DFT results

## InGaAsP in #24
r2SCAN results
lowest zone-center optical phonon frequency (negative if imaginary): 72.17 cm^-1
Tr(κL)/3 at 300 K: 21.46 W/mK
orientation-averaged phonon thermal conductivity at 300 K for isotopically pure material: 21.59 W/mK

## AgCd₂BO₄ in #121
WC results
V/N: 12.4 Å3/atom

## ScNiRuSi₂ in #119
r2SCAN results
electric field gradient asymmetry η at the ruthenium nucleus: 0.00
absolute value of eQV_zz/h at the ruthenium nucleus: 12.9 MHz
highest-frequency Ru NQR line: 3.88 MHz
zz component of the Si electric-field-gradient tensor in its principal axis system: -1.67 ×10²¹ V/m²
electric field gradient asymmetry η at the silicon nucleus: 0.62

## DyBi2O4I in P4/mmm, electrons
r2SCAN + spin-orbit coupling results
maximum power factor divided by relaxation time at 300 K: 2.3 ×10¹⁰ W/(m K² s)
maximum power factor divided by relaxation time at 600 K: 5.9 ×10¹⁰ W/(m K² s)
maximum power factor divided by relaxation time at 900 K: 9.6 ×10¹⁰ W/(m K² s)

## Fe₆C₃N₂ in #166, at 6 GPa
HSE06 results
electronic density of states near the Fermi level (within about 0.4 eV): 0.249 states/eV per atom

## ZrIr₃(110) [Pm3̄m]/CuGaS₂(101) [I4̄2d]
r2SCAN+rVV10 results
minimum atom–atom distance between film and substrate: 2.31 Å
interface dipole Δ: -0.56 eV

## SrTeSe₂ in #6
r2SCAN + spin-orbit coupling results
remark: The undoped crystal's own electrons and holes change the coefficient by 10 μV/K or more up to 10¹⁸ per cm³ at 600 K and up to 10¹⁹ at 900 K, and the second set's often at heavier doping and lower temperature too. Those values, of which some even have their sign reversed, hang on the gap, and on giving electrons and holes the same relaxation time. r2SCAN usually makes a gap too narrow. HSE06 gives these bands a gap of 0.78 eV
intrinsic thermopower at 300 K with a scattering rate proportional to the density of states: -594 μV K⁻¹
intrinsic thermopower at 600 K with a scattering rate proportional to the density of states: -318 μV K⁻¹
intrinsic thermopower at 900 K with a scattering rate proportional to the density of states: -232 μV K⁻¹

## hexagonal Al₄SiC₄, for T = 600 K
r2SCAN results
median free path of the heat carriers: 15 nm
median phonon group velocity (heat-carrying modes): 5.1 km s⁻¹
median lifetime of heat-carrying phonons: 3.2 ps